Computed values

compound; symmetry; functional; volume [Å^3/atom]
Al3GaNi4; P4/mmm, tetragonal; DFT-LDA; 11
Ca2YRh4Sb3; P-4m2; DFT (r2SCAN); 22
GaBi2O4F; C2/m, monoclinic; DFT (r2SCAN); 13
TiGeO4; I-4m2; PET-OMAD-S+D3(BJ) (machine-learned potential); 11